DFT results

Crystal & Space group & Method & Number of 3d electrons per manganese atom in filled states & Mn 3d-band center vs. E$_F$ (occupied states) [eV] & Number of 4d electrons per palladium atom in filled states & Pd 4d-band center vs. E$_F$ (occupied states) [eV] & Number of 4s electrons per arsenic atom in filled states & As 4s-band center vs. E$_F$ (occupied states) [eV] \\
\hline
MnPdAs2 & Pmn21 & r2SCAN & 5.5 & -3.31 & 9.2 & -3.82 & 1.7 & -11.39 \\